| compound | symmetry | theory | result |
|---|---|---|---|
| C4H3BrClN3 | P21/c | r2SCAN+rVV10 shifted to the HSE06 gap | RI (long-wavelength limit) 1.84; optical permittivity ε_opt 3.38; RI at 589 nm 1.89; Δn (long-wavelength limit) 0.411; birefringence Δn at 589 nm 0.465; ν_d 22 |
| CaCo2Mn4O12 | C2 | r2SCAN+U+rVV10 shifted to the HSE06 gap | RI (long-wavelength limit) 2.31; optical permittivity ε_opt 5.36; RI at 589 nm 2.43; Δn (long-wavelength limit) 0.367; birefringence Δn at 589 nm 0.423; ν_d 15 |
| Rb3TbSc2Se6 | C2/m | r2SCAN+rVV10 shifted to the HSE06 gap | RI (long-wavelength limit) 2.35; optical permittivity ε_opt 5.53; RI at 589 nm 2.54; Δn (long-wavelength limit) 0.138; birefringence Δn at 589 nm 0.209; lowest photon energy with direct absorption coefficient α_dir ≥ 1 μm⁻¹ 3.17 eV |
| AlGeBr5 | Cc | r2SCAN+rVV10 shifted to the HSE06 gap | RI (long-wavelength limit) 1.96; optical permittivity ε_opt 3.86; RI at 589 nm 2.05; Δn (long-wavelength limit) 0.065; birefringence Δn at 589 nm 0.096; ν_d 16 |